First-principles data

Within r2SCAN+SOC, Hg3BiClI2 (space group Pm) is found to have a cell volume V of 263.8 Å³, a number of atoms in the cell of 7 and a volume per atom of 37.69 Å³.

Within r2SCAN meta-GGA, tetragonal bismuth tantalum selenide BiTaSe4 (space group No. 88) is found to have a cell volume V of 666.6 Å³, a number of formula units Z of 4 and a volume per atom of 27.77 Å³.

Within r2SCAN meta-GGA, orthorhombic tantalum vanadium silicide TaVSi (space group No. 62) is found to have a volume of the conventional unit cell (Z = 4) of 173.6 Å³ and a volume per atom of 14.47 Å³.

monoclinic intermetallic SrMg3In2 (space group No. 12) was studied in r2SCAN meta-GGA, where its volume of the conventional unit cell equals 660.0 Å³ and its number of atoms in the cell equals 24.

Within r2SCAN+rVV10, hexagonal rhodium monotelluride (space group No. 194) is found to have a volume of the conventional unit cell of 78.96 Å³ and a number of formula units Z of 2.

2H-copper(I) ferrite (space group No. 194) was studied in r2SCAN+U, where its unit-cell volume (8 atoms) equals 91.68 Å³.

hexagonal Rb3OI (space group No. 194) was studied in r2SCAN meta-GGA, where its volume of the unit cell (10 atoms) equals 366.7 Å³.

Ga2AlBAs4 (space group R3m) was studied in r2SCAN+D4, where its unit cell volume (hexagonal axes, Z = 3) equals 487.3 Å³.

Within GGA-PBE, tetragonal intermetallic NaEuZn2 (space group No. 123) (remark: not the ground state) is found to have a conventional cell volume (4 atoms) of 100.5 Å³.

Within r2SCAN+rVV10, CsZnIn2Br5 (space group I4/mcm) is found to have a conventional cell volume of 1164 Å³ and a number of atoms in the cell of 36.

Within GGA-PBEsol, tetragonal niobium chromium nitride Nb4CrN5 (space group No. 87) is found to have a unit-cell volume (Z = 2) of 203.2 Å³.

orthorhombic intermetallic Co5Au (space group No. 65) was studied in MACE-MPA-0 (machine-learned potential), where its unit cell volume equals 146.0 Å³ and its number of atoms in the cell equals 12.

rhombohedral intermetallic Sc4RhPd2Au (space group No. 166) was studied in PET-OMAD-S (machine-learned potential), where its volume of the unit cell (hexagonal axes) equals 418.9 Å³, its number of formula units Z equals 3 and its volume per atom equals 17.45 Å³.

hexagonal manganese bismuthide (space group No. 194) was studied in PET-OMat-S (machine-learned potential), where its volume of the conventional unit cell equals 92.67 Å³ and its number of atoms in the cell equals 4.

Within r2SCAN+rVV10, C10H14Cl2N2O2Pd (space group P-1) is found to have a conventional cell volume of 311.9 Å³, a number of atoms in the cell of 31 and a volume per atom of 10.06 Å³.

Within GGA-PBE, orthorhombic intermetallic MnCoPd2 (space group No. 47) is found to have a volume of the conventional unit cell of 56.52 Å³ and a number of atoms in the cell of 4.

Rb2NaEuBr6 (space group Fm-3m) was studied in r2SCAN+rVV10, where its volume of the conventional unit cell (Z = 4) equals 1418 Å³ and its volume per atom equals 35.46 Å³.

Within rev-vdW-DF2, 4Hb-tantalum(IV) sulfide is found to have a unit cell volume of 227.8 Å³ and a number of atoms in the cell of 12.

tetragonal cadmium beryllium mercury telluride CdBeHg2Te4 (space group No. 121) was studied in GGA-PBEsol, where its unit cell volume (16 atoms) equals 492.7 Å³.

Within r2SCAN meta-GGA, tetragonal intermetallic Fe2Al3 (space group No. 139) is found to have a volume of the unit cell of 120.9 Å³ and a number of formula units Z of 2.

SrIr2GaSi (space group I4mm) was studied in r2SCAN meta-GGA, where its cell volume equals 185.0 Å³ and its number of atoms in the cell equals 10.

ZnAu2SiO4 (space group Pc) was studied in r2SCAN meta-GGA, where its unit cell volume (16 atoms) equals 225.6 Å³.

Within DFT-LDA, cubic Laves phase YRh2 is found to have a cell volume V of 403.4 Å³ and a number of formula units Z of 8.

Within SOGGA, tetragonal zirconium vanadium copper germanide ZrVCu2Ge4 (space group No. 99) is found to have a unit cell volume (8 atoms) of 118.0 Å³.